r2SCAN meta-GGA gives GdYV2O8 (space group I-4m2) a nearest neighbours (V–O) of 1.71 Å, a nearest neighbours (Y–O) of 2.32 Å and a nearest neighbours (Gd–O) of 2.33 Å. r2SCAN meta-GGA predicts that TiRhAu2 (space group P4/nmm) has a nearest neighbours (Ti–Rh) of 2.62 Å, a nearest neighbours (Rh–Au) of 2.78 Å and a nearest neighbours (Au–Au) of 2.85 Å. r2SCAN meta-GGA gives La12InGa5 intermetallic (space group Immm, no. 71) a nearest neighbours (Ga–Ga) of 2.59 Å, a nearest neighbours (La–Ga) of 3.07 Å and a nearest neighbours (La–In) of 3.56 Å. r2SCAN meta-GGA gives Ge2TeSe (space group R-3m, no. 166) a nearest neighbours (Ge–Se) of 2.84 Å and a nearest neighbours (Ge–Te) of 2.96 Å. r2SCAN+U gives lithium barium cobalt oxide (Li2BaCoO4) (space group I-42m, no. 121) a nearest neighbours (Co–O) of 1.80 Å, a nearest neighbours (Li–O) of 2.08 Å and a nearest neighbours (Ba–O) of 2.61 Å. r2SCAN meta-GGA predicts that ScLiOSe (space group I-4m2, no. 119) has a nearest neighbours (Sc–O) of 2.09 Å and a nearest neighbours (Li–Se) of 2.58 Å. r2SCAN meta-GGA predicts that Sc4RhCu2Ag intermetallic (space group R-3m, no. 166) has a nearest neighbours (Sc–Rh) of 2.73 Å, a nearest neighbours (Sc–Cu) of 2.77 Å and a nearest neighbours (Sc–Ag) of 2.88 Å. r2SCAN meta-GGA predicts that alpha-GaAgO2 (space group R-3m, no. 166) has a nearest neighbours (Ga–O) of 1.99 Å and a nearest neighbours (Ag–O) of 2.10 Å. r2SCAN+rVV10 predicts that cesium copper manganese telluride (CsCu2Mn3Te6) (space group C2/m, no. 12) has a nearest neighbours (Cu–Te) of 2.56 Å, a nearest neighbours (Cu–Mn) of 2.65 Å, a nearest neighbours (Mn–Te) of 2.76 Å and a nearest neighbours (Cs–Te) of 3.82 Å. r2SCAN meta-GGA gives Hf5Co2Bi2 intermetallic (space group Cmce, no. 64) a nearest neighbours (Hf–Co) of 2.61 Å and a nearest neighbours (Hf–Bi) of 3.09 Å. r2SCAN meta-GGA predicts that LaY4Mg intermetallic (space group P4/mmm, no. 123) has a nearest neighbours (Y–Mg) of 3.32 Å, a nearest neighbours (Y–Y) of 3.57 Å and a nearest neighbours (La–Y) of 3.64 Å. r2SCAN+rVV10 predicts that potassium sodium cadmium chloride (K2NaCdCl5) (space group Cmc21, no. 36) has a nearest neighbours (Na–Cl) of 2.56 Å, a nearest neighbours (Cd–Cl) of 2.58 Å and a nearest neighbours (K–Cl) of 3.00 Å. r2SCAN meta-GGA predicts that US2O9 (space group P-1, no. 2) has a nearest neighbours (S–O) of 1.42 Å and a nearest neighbours (U–O) of 1.75 Å. r2SCAN meta-GGA gives Hf4GePN2 (space group P-6m2, no. 187) a nearest neighbours (Hf–N) of 2.26 Å, a nearest neighbours (Hf–P) of 2.60 Å and a nearest neighbours (Hf–Ge) of 2.82 Å. r2SCAN meta-GGA gives PdZn5 intermetallic (space group Pmmn, no. 59) a nearest neighbours (Zn–Zn) of 2.67 Å and a nearest neighbours (Pd–Zn) of 2.68 Å. r2SCAN meta-GGA predicts that lithium silver zirconium fluoride (Li2AgZrF8) (space group I-4, no. 82) has a nearest neighbours (Li–F) of 1.86 Å, a nearest neighbours (Zr–F) of 2.04 Å and a nearest neighbours (Ag–F) of 2.20 Å.